We ran r2SCAN+rVV10 shifted to the HSE06 gap on BiF5 in C2/c and found that its n∞ is 1.64, its ε_inf is 2.69, its n at 589 nm is 1.67, its double refraction at long wavelengths is 0.098, its birefringence Δn at 589 nm is 0.108 and its Abbe coefficient is 30.